DFT results

Crystal	Symmetry	Method	Cell volume (hexagonal axes, Z = 3) [Å³]
CdGaSbSe	R3m	r2SCAN meta-GGA	346.1